Simulation summary

| crystal | symmetry | system | functional | remark | result | lab value |
|---|---|---|---|---|---|---|
| InAlB2N4 | Pmm2, No. 25 | neutral Al vacancy, pure-element reservoirs, 32-atom supercell | HSE | doubtful: it includes the strain energy of another functional's geometry | formation energy 5.98 eV | - |
| Ag2BeGeSe4 | I-4, No. 82 | - | r²SCAN | - | largest longitudinal e 0.24 C/m²; size of hydrostatic d 0.0 pC/N; largest thickness coupling k2 0.6 %; largest clamped film e31f 0.36 C/m²; largest harvesting figure 1.3 GPa | - |
| ScAsO3 | Pnma, No. 62 | - | r²SCAN | - | calculated least direct gap 2.76 eV | - |
| TaPd4Cu | C2/m, No. 12 | - | r²SCAN | - | absorption of a small sphere in water (400 to 700 nm) 10 μm²/μm³; absorption of a small sphere in water (700 to 1350 nm) 3.9 μm²/μm³ | - |
| 1T-TiTe2 | P-3m1 | (10-1-1) surface | r²SCAN | - | surface energy 0.38 J/m2 | - |
| SbP5 | Cm, No. 8 | - | r²SCAN+rVV10 and r²SCAN | - | electron Frohlich coupling 0.104; electron polaron binding 1.6 meV; hole Frohlich coupling 0.142; hole polaron binding 2.3 meV; hole polaron mass 1.4 m_e; mean longitudinal polar phonon 16 meV | - |
| LaInO3 | P63/mmc | holes | HSE06+SOC | - | Seebeck coefficient at 300 K (doping 1e+18 per cm³) 830 μV/K; Seebeck coefficient at 300 K (doping 1e+19 per cm³) 632 μV/K; Seebeck coefficient at 300 K (doping 1e+20 per cm³) 433 μV/K; Seebeck coefficient at 300 K (doping 1e+21 per cm³) 233 μV/K | - |
| CsNpS3 | Pm-3m, No. 221 | - | HSE | - | calculated band gap 0.00 eV | - |
| Y4GaS3 | I4/mmm, No. 139 | - | r²SCAN | - | calculated band gap 0.00 eV | - |
| Fe2(SeO3)3 | P1, No. 1 | - | r²SCAN+U+rVV10 | - | formation energy -1.06 eV/atom | Fe2(SeO3)3 (phase not stated): formation enthalpy -1706.2 kJ/mol, or -1.2631 eV/atom (298 K) |
| GdCrRuO6 | Cc, No. 9 | - | r²SCAN+U | - | energy above hull 30 meV/atom; density 6.17 g/cm³ | - |
| Ba2AgO2F2 | I4/mmm, No. 139 | - | r²SCAN | - | states at the Fermi level per eV per atom of its element (Ag 4d) 0.21; states at the Fermi level per eV per atom of its element (Ba 5d) 0.003; states at the Fermi level per eV per atom of its element (O 2p) 0.15; states at the Fermi level per eV per atom of its element (F 2p) 0.00 | - |
| RaCu2O2 | I4_1/amd, No. 141 | - | r²SCAN | - | field gradient Vzz (O) -4.57 ×10²¹ V/m²; field gradient's asymmetry (O) 0.95; quadrupole coupling size (O) 2.83 MHz; highest NQR line (O) 0.753 MHz | - |
| Ga3AlAs2Sb2 | P3m1, No. 156 | - | r²SCAN | - | lowest optical phonon at the zone centre (negative if imaginary) 40.25 cm⁻¹; mean lattice thermal conductivity at 300 K 21.46 W/(m K); lattice thermal conductivity across the c axis at 300 K 24.99 W/(m K); lattice thermal conductivity along the c axis at 300 K 14.40 W/(m K); mean lattice thermal conductivity at 300 K with a single isotope of each element 21.85 W/(m K) | - |
| La4FeSb2S10 | Pbcm | - | r²SCAN | - | gap slope with pressure -40.0 meV/GPa; calculated gap slope with log volume 2.51 eV; calculated least direct gap slope with log volume 2.51 eV; log moment slope with log volume 0.09; hydrostatic bulk modulus 62.8 GPa | - |
| La3Ru2Cu2Ge4 | Immm | - | r²SCAN | - | permittivity at 633 nm (ε1) 6.4; permittivity at 633 nm (ε2) 17 | - |
| CuScTe2 | P3m1 | - | r²SCAN+SOC | - | valence split off energy 0.68 eV; valence spin splitting 0.00 meV; valence spin splitting coefficient α 0.18 eV Å; conduction spin splitting 0.00 meV | - |
| AgAuInGaTe3Se | P1, No. 1 | (01-1) face | r²SCAN | - | surface energy 0.23 J/m2 | - |
| Ca3Ag4Si3 | Pmc2_1, No. 26 | - | r²SCAN | - | formation energy -0.38 eV/atom | - |
| Fe2Si | Cmcm, No. 63 | - | r²SCAN+SOC | - | magnetic anisotropy constant 0.88 MJ/m³; magnetic anisotropy energy 0.094 meV per magnetic atom; magnetic anisotropy field 1.4 T; magnetic hardness parameter 0.67; bound on the energy product 485 kJ/m³; spin magnetisation 1.56 T | - |
| Ti4InO3 | P63/mmc | on the lattice of Ti4InN3 | r²SCAN | - | mean distance to the nearest neighbour 2.224 Å; mean distance from the O site to its 6 nearest neighbours 2.131 Å | - |
| Hf4Fe2Bi5 | P2/m, No. 10 | - | r²SCAN+rVV10 | - | net magnetic moment 0.00 μB/atom | - |
| Rb2Ni2PtS4 | Fmmm | - | r²SCAN | - | mean Bader basin volume (Rb) 27.4 Å³; mean Bader basin volume (Ni) 13.4 Å³; mean Bader basin volume (Pt) 22.0 Å³; mean Bader basin volume (S) 26.3 Å³ | - |
| Eu2CdBi2 | Cmc21 | - | r²SCAN | without LO-TO splitting | highest zone-center phonon frequency 126 cm-1 | - |
| In2PAs | Pm, No. 6 | +1.5% biaxial strain parallel to (100) | r²SCAN | - | longest distance from P to its first shell of neighbours 2.595 Å; strain normal to the (100) plane -1.083 % | - |
| La2Se2S | Cmc2_1, No. 36 | - | r²SCAN+rVV10 | - | nearest neighbours (La–S) 2.80 Å; nearest neighbours (La–Se) 2.98 Å | - |
| RbMgZnCl5 | C2/c, No. 15 | - | r²SCAN+rVV10 | - | energy above hull 17 meV/atom; cohesive energy 3.32 eV/atom; density 2.83 g/cm³ | - |
| SrMgIn2Ga2 | P-3m1, No. 164 | - | r²SCAN | - | density of states within about 0.2 eV of the Fermi level 0.445 states/eV per atom | - |
| La2Ni3RuSb4 | P-4m2, No. 115 | - | r²SCAN | - | bulk modulus 108 GPa | - |
| Zn3LaAl8 | P3m1, No. 156 | - | r²SCAN-L | doubtful: it includes the strain energy of another functional's geometry | formation energy 0.02 eV/atom | - |
| C14H18CuMo4N10O13 | P-1, No. 2 | - | r²SCAN+rVV10 | - | mean Bader basin volume (Cu) 9.2 Å³; mean Bader basin volume (Mo) 9.8 Å³; mean Bader basin volume (C) 8.7 Å³; mean Bader basin volume (O) 16.1 Å³; mean Bader basin volume (N) 12.6 Å³; mean Bader basin volume (H) 5.3 Å³ | - |
| Ba2Sb2O5 | P21/c | - | r²SCAN | - | mean on site force constant (Ba) 93 N/m; mean on site force constant (Sb) 320 N/m; mean on site force constant (O) 142 N/m | - |